First-principles data

AuGaPAs (Pmm2) was studied in PET-OMat-S (machine-learned potential), where its unit-cell volume (4 atoms) equals 90.28 Å³ and its volume per atom equals 22.57 Å³.
HoGa2 (Imma) was studied in hybrid DFT (HSE06), where its unit-cell volume (Z = 4) equals 239.3 Å³.
Ru$_3$IrS$_8$ (R-3) was studied in MACE-MPA-0 (machine-learned potential), where its unit-cell volume (hexagonal axes, Z = 3) equals 550.9 Å³.
SrLaGa$_2$ (Amm2) was studied in DFT (PBEsol), where its unit-cell volume (8 atoms) equals 225.4 Å³ and its volume per atom equals 28.18 Å³.
Within MS2, DyNiSb (F-43m) is found to have a unit-cell volume of 244.8 Å³ and a number of atoms in the cell of 12.
Within GAM, ordered ZrNbTa$_2$Si$_{0.5}$Ge$_{1.5}$ (I4mm) is found to have a unit-cell volume of 420.9 Å³ and a number of atoms in the cell of 24.
Within DFT (r2SCAN), Hf$_8$N$_5$ (P-4m2) is found to have a unit-cell volume of 185.2 Å³, a number of formula units Z of 1 and a volume per atom of 14.25 Å³.
SrMgTe$_2$ (P-3m1) was studied in r2SCAN+rVV10, where its unit-cell volume equals 125.2 Å³ and its number of formula units Z equals 1.